DFT results

Compound  Theory  Remark  Result
SrHfO₃–PbHfO₃ heterointerface, strained to LaInO₃ (001)  a dielectric-dependent hybrid + SOC  this method failed a lab check: barrier for electrons  conduction-band edge of PbHfO₃ above that of SrHfO₃ -1.862 eV
In₀.₁₈₇₅Al₀.₃₇₅Ga₀.₄₃₇₅N–GaN heterointerface, strained to GaN (0001)  HSE06 + SOC  -  conduction-band edge of GaN above that of In₀.₁₈₇₅Al₀.₃₇₅Ga₀.₄₃₇₅N 0.097 eV; theoretical Eg(In₀.₁₈₇₅Al₀.₃₇₅Ga₀.₄₃₇₅N) 3.201 eV; theoretical Eg(GaN) 3.223 eV
Zn0.9375Mg0.0625Se/Ge on Ge(110)  HSE06 + SOC  this method failed a lab check: barrier for electrons  conduction-band edge of Ge above that of Zn₀.₉₃₇₅Mg₀.₀₆₂₅Se -0.045 eV
β-(InₓGa₁₋ₓ)₂O₃ (x = 0.125)–β-Al₁.₂₅In₀.₅Ga₀.₂₅O₃ heterointerface, strained to β-Al₀.₂₅In₀.₅Ga₁.₂₅O₃ (010)  a dielectric-dependent hybrid + SOC  -  conduction-band edge of β-Al₁.₂₅In₀.₅Ga₀.₂₅O₃ above that of β-In₀.₂₅Ga₁.₇₅O₃ 0.667 eV; theoretical Eg(β-In₀.₂₅Ga₁.₇₅O₃) 4.652 eV; theoretical Eg(β-Al₁.₂₅In₀.₅Ga₀.₂₅O₃) 5.431 eV
GaAs/Al0.625Ga0.375As0.5P0.5 on GaAs(001)  HSE06 + SOC  -  conduction-band edge of Al₀.₆₂₅Ga₀.₃₇₅As₀.₅P₀.₅ above that of GaAs 0.0607 eV; valence-band edge of GaAs above that of Al₀.₆₂₅Ga₀.₃₇₅As₀.₅P₀.₅ 0.522 eV; theoretical Eg(GaAs) 1.30 eV; theoretical Eg(Al₀.₆₂₅Ga₀.₃₇₅As₀.₅P₀.₅) 1.89 eV
Ge–Si₀.₂₈₁₂₅Ge₀.₆₅₆₂₅Sn₀.₀₆₂₅ heterointerface, strained to Ge (001)  HSE06 + SOC  -  conduction-band edge of Si₀.₂₈₁₂₅Ge₀.₆₅₆₂₅Sn₀.₀₆₂₅ above that of Ge -0.020 eV; valence-band edge of Ge above that of Si₀.₂₈₁₂₅Ge₀.₆₅₆₂₅Sn₀.₀₆₂₅ 0.139 eV; theoretical Eg(Ge) 0.716 eV; theoretical Eg(Si₀.₂₈₁₂₅Ge₀.₆₅₆₂₅Sn₀.₀₆₂₅) 0.835 eV
In₀.₅Al₀.₂₅Ga₀.₂₅As–InP heterointerface, strained to InP (110)  HSE06 + SOC  -  conduction-band edge of InP above that of In₀.₅Al₀.₂₅Ga₀.₂₅As 0.058 eV; valence-band edge of In₀.₅Al₀.₂₅Ga₀.₂₅As above that of InP 0.322 eV; theoretical Eg(In₀.₅Al₀.₂₅Ga₀.₂₅As) 1.004 eV; theoretical Eg(InP) 1.384 eV
InₓAl₁₋ₓAs (x = 0.75)–InAs heterointerface, strained to GaAs₀.₃₇₅Sb₀.₆₂₅ (110)  HSE06 + SOC  -  conduction-band edge of InAs above that of In₀.₇₅Al₀.₂₅As -0.292 eV; valence-band edge of In₀.₇₅Al₀.₂₅As above that of InAs -0.212 eV; theoretical Eg(In₀.₇₅Al₀.₂₅As) 0.877 eV; theoretical Eg(InAs) 0.373 eV
K₀.₅Na₀.₅Ta₀.₂₅Sb₀.₇₅O₃–KSbO₃ heterointerface, strained to K₀.₅Na₀.₅Ta₀.₂₅Sb₀.₇₅O₃ (001)  a dielectric-dependent hybrid + SOC  this method failed a lab check: barrier for electrons  conduction-band edge of KSbO₃ above that of K₀.₅Na₀.₅Ta₀.₂₅Sb₀.₇₅O₃ -2.353 eV
InP/AlAs0.625Sb0.375 on InP(001)  HSE06 + SOC  -  conduction-band edge of AlAs₀.₆₂₅Sb₀.₃₇₅ above that of InP 0.530 eV; valence-band edge of InP above that of AlAs₀.₆₂₅Sb₀.₃₇₅ -0.392 eV; theoretical Eg(InP) 1.384 eV; theoretical Eg(AlAs₀.₆₂₅Sb₀.₃₇₅) 1.523 eV
AlAs0.6875P0.3125/GaAs0.625P0.375 on GaAs(001)  HSE06 + SOC  -  conduction-band edge of GaAs₀.₆₂₅P₀.₃₇₅ above that of AlAs₀.₆₈₇₅P₀.₃₁₂₅ 0.253 eV; valence-band edge of AlAs₀.₆₈₇₅P₀.₃₁₂₅ above that of GaAs₀.₆₂₅P₀.₃₇₅ -0.577 eV; theoretical Eg(AlAs₀.₆₈₇₅P₀.₃₁₂₅) 1.93 eV; theoretical Eg(GaAs₀.₆₂₅P₀.₃₇₅) 1.61 eV
Hg₀.₆₂₅Zn₀.₃₇₅S₀.₇₅Te₀.₂₅–MgSe heterointerface, strained to InP (001)  HSE06 + SOC  -  conduction-band edge of MgSe above that of Hg₀.₆₂₅Zn₀.₃₇₅S₀.₇₅Te₀.₂₅ 1.707 eV; valence-band edge of Hg₀.₆₂₅Zn₀.₃₇₅S₀.₇₅Te₀.₂₅ above that of MgSe 1.156 eV; theoretical Eg(Hg₀.₆₂₅Zn₀.₃₇₅S₀.₇₅Te₀.₂₅) 0.661 eV; theoretical Eg(MgSe) 3.524 eV
GaAs0.1875Sb0.8125/In0.5625Al0.4375As on InP(001)  HSE06 + SOC  -  conduction-band edge of In₀.₅₆₂₅Al₀.₄₃₇₅As above that of GaAs₀.₁₈₇₅Sb₀.₈₁₂₅ -0.268 eV; valence-band edge of GaAs₀.₁₈₇₅Sb₀.₈₁₂₅ above that of In₀.₅₆₂₅Al₀.₄₃₇₅As 0.932 eV; theoretical Eg(GaAs₀.₁₈₇₅Sb₀.₈₁₂₅) 0.630 eV; theoretical Eg(In₀.₅₆₂₅Al₀.₄₃₇₅As) 1.293 eV
Hg₀.₀₆₂₅Cd₀.₁₈₇₅Mg₀.₇₅Se–Cd₀.₅₆₂₅Mg₀.₄₃₇₅S₀.₉₃₇₅Te₀.₀₆₂₅ heterointerface, strained to InP (001)  HSE06 + SOC  -  conduction-band edge of Cd₀.₅₆₂₅Mg₀.₄₃₇₅S₀.₉₃₇₅Te₀.₀₆₂₅ above that of Hg₀.₀₆₂₅Cd₀.₁₈₇₅Mg₀.₇₅Se -0.151 eV; valence-band edge of Hg₀.₀₆₂₅Cd₀.₁₈₇₅Mg₀.₇₅Se above that of Cd₀.₅₆₂₅Mg₀.₄₃₇₅S₀.₉₃₇₅Te₀.₀₆₂₅ 0.069 eV; theoretical Eg(Hg₀.₀₆₂₅Cd₀.₁₈₇₅Mg₀.₇₅Se) 2.605 eV; theoretical Eg(Cd₀.₅₆₂₅Mg₀.₄₃₇₅S₀.₉₃₇₅Te₀.₀₆₂₅) 2.523 eV
NaTaO₃–KₓAg₁₋ₓNbO₃ (x = 0.5) heterointerface, strained to K₀.₅Ag₀.₅NbO₃ (001)  a dielectric-dependent hybrid + SOC  this method failed a lab check: barrier for electrons  conduction-band edge of K₀.₅Ag₀.₅NbO₃ above that of NaTaO₃ -0.942 eV
CaSnO₃–PbSnₓTi₁₋ₓO₃ (x = 0.75) heterointerface, strained to GdScO₃ (001)  a dielectric-dependent hybrid + SOC  this method failed a lab check: barrier for electrons  conduction-band edge of PbSn₀.₇₅Ti₀.₂₅O₃ above that of CaSnO₃ -0.241 eV
InₓGa₁₋ₓAs (x = 0.625)–InₓAl₁₋ₓAs (x = 0.25) heterointerface, strained to InP (001)  HSE06 + SOC  -  conduction-band edge of In₀.₂₅Al₀.₇₅As above that of In₀.₆₂₅Ga₀.₃₇₅As 0.881 eV; valence-band edge of In₀.₆₂₅Ga₀.₃₇₅As above that of In₀.₂₅Al₀.₇₅As 0.337 eV; theoretical Eg(In₀.₆₂₅Ga₀.₃₇₅As) 0.536 eV; theoretical Eg(In₀.₂₅Al₀.₇₅As) 1.75 eV
ZnSe0.5Te0.5/CdS0.875Se0.125 on InP(001)  HSE06 + SOC  -  conduction-band edge of CdS₀.₈₇₅Se₀.₁₂₅ above that of ZnSe₀.₅Te₀.₅ -0.952 eV; valence-band edge of ZnSe₀.₅Te₀.₅ above that of CdS₀.₈₇₅Se₀.₁₂₅ 0.982 eV; theoretical Eg(ZnSe₀.₅Te₀.₅) 1.94 eV; theoretical Eg(CdS₀.₈₇₅Se₀.₁₂₅) 1.97 eV
β-Ga₂O₃–β-AlInₓGa₁₋ₓO₃ (x = 0.25) heterointerface, strained to β-Ga₂O₃ (010)  a dielectric-dependent hybrid + SOC  -  conduction-band edge of β-AlIn₀.₂₅Ga₀.₇₅O₃ above that of β-Ga₂O₃ 0.623 eV; theoretical Eg(β-Ga₂O₃) 5.04 eV; theoretical Eg(β-AlIn₀.₂₅Ga₀.₇₅O₃) 5.73 eV
In₀.₃₁₂₅Ga₀.₆₈₇₅As₀.₃₇₅Sb₀.₆₂₅–In₀.₁₈₇₅Al₀.₇₅Ga₀.₀₆₂₅As₀.₂₅Sb₀.₇₅ heterointerface, strained to InAs (001)  HSE06 + SOC  -  conduction-band edge of In₀.₁₈₇₅Al₀.₇₅Ga₀.₀₆₂₅As₀.₂₅Sb₀.₇₅ above that of In₀.₃₁₂₅Ga₀.₆₈₇₅As₀.₃₇₅Sb₀.₆₂₅ 0.841 eV; valence-band edge of In₀.₃₁₂₅Ga₀.₆₈₇₅As₀.₃₇₅Sb₀.₆₂₅ above that of In₀.₁₈₇₅Al₀.₇₅Ga₀.₀₆₂₅As₀.₂₅Sb₀.₇₅ 0.288 eV; theoretical Eg(In₀.₃₁₂₅Ga₀.₆₈₇₅As₀.₃₇₅Sb₀.₆₂₅) 0.308 eV; theoretical Eg(In₀.₁₈₇₅Al₀.₇₅Ga₀.₀₆₂₅As₀.₂₅Sb₀.₇₅) 1.44 eV